According to HSE06, hydrogen sulfide in Pbcm has a calculated band gap Eg of 5.68 eV.